ScTi3N4 [Cmmm], (201) surface | r²SCAN | adsorption energy of whole H2 in r2SCAN -0.13 eV